Simulation summary

Compound	Space group	Method	Energy above the convex hull [meV/atom]	Cohesive energy [eV atom⁻¹]	Calculated density [g/cc]	experimental value
calcium zirconium oxide (CaZrO₃)	Pnma, #62	r²SCAN	59	6.79	4.95	density 4.621 g/cm³ (perovskite type, X-ray cell volume)